formula, space group, case, measured, theory, remark, result
YbTe, Fm3̄m, -, -, RPBE, -, rigidity modulus μ of the isotropic aggregate 24.4 GPa; E (polycrystalline average) 58.5 GPa; Poisson's ratio (polycrystalline average) 0.199; C11 82.4 GPa; C12 7.4 GPa; C13 7.4 GPa
Ba₃SeO₆, R3̄, -, -, r2SCAN meta-GGA, -, CBM effective mass 0.64 m0
Sr3MgTa2O9, P-3m1, -, "static permittivity = 22 (ceramic, at microwave frequency)", r2SCAN meta-GGA, -, ε(0) 42.1
Ge₂Po₂TeS, Pm, "SL with (m, n) = (1, 1)", -, rev-vdW-DF2, -, mass per unit volume 6.896 g/cm^3; mean nearest-neighbor separation 2.698 Å; unit cell dimension a 6.305 Å; unit-cell parameter b 4.014 Å; lattice parameter c 7.138 Å; angle between the a and c axes of the conventional cell 105.5 degrees
Pd₃Au₃In, R3̄m, -, -, r2SCAN meta-GGA, -, D(EF) with spin-orbit interaction 0.28 per eV per atom
SrBiO3, C2/c, electrons, -, r2SCAN + SOC, "The undoped crystal's own electrons and holes change the coefficient by 10 μV/K or more up to 10¹⁸ per cm³ at 900 K, and the second set's often at heavier doping and lower temperature too. Those values hang on the gap, and on giving electrons and holes the same relaxation time. r2SCAN usually makes a gap too narrow. HSE06 gives these bands a gap of 1.29 eV", "S (300 K, doping 1e+18 cm⁻³) -451 uV/K; S (300 K, doping 1e+19 cm⁻³) -257 uV/K; S (300 K, doping 1e+20 cm⁻³) -96 uV/K; S (300 K, doping 1e+21 cm⁻³) -35 uV/K"
KB₃H₈, Cmcm, -, -, r2SCAN shifted to the HSE06 gap, -, static refractive index n(0) 1.61; ε_inf 2.60; n at 589 nm 1.63; double refraction at long wavelengths 0.088; birefringence (λ = 589 nm) 0.095; νd 48
P4/nmm AgLaOS(102)/I4̄2d CuGaTe₂(110) heterointerface, -, -, -, r2SCAN+rVV10 with HSE06 band edges, -, ΔEv (AgLaOS relative to CuGaTe₂) -0.751 eV; ΔEc (AgLaOS relative to CuGaTe₂) 0.443 eV
Sr₂MgMoN₄, Pmmn, -, -, HSE06 hybrid DFT, -, theoretical electronic band gap 2.58 eV
Cd₄(NO₃)F₇, Cm, -, -, HSE06+D3, -, theoretical minimum vertical gap between the valence and conduction bands 4.33 eV; theoretical Eg^SOC 4.33 eV; mass per unit volume 5.64 g/cm^3; energy relative to competing phases 51 meV/atom
AuSb₂F₁₂(100) surface, P1̄, "outermost layer F, subsurface 2 F", -, r2SCAN+rVV10, -, theoretical energy gap at the surface 1.61 eV
Sr₂Cu₂US₅, C2/m, -, -, r2SCAN meta-GGA, -, Vzz(Sr) 4.00 ×10²¹ V/m²; asymmetry parameter η of the Sr EFG tensor 0.12; absolute value of eQV_zz/h at the strontium nucleus 29.5 MHz; highest zero-field quadrupole resonance frequency of the Sr nuclei 4.91 MHz; Vzz(Cu) 2.23 ×10²¹ V/m²; asymmetry parameter η of the Cu EFG tensor 0.42